Computed values

## LaIrAg (space group Imma, #74)
r2SCAN results
conventional cell volume: 245.2 Å³
number of atoms in the cell: 12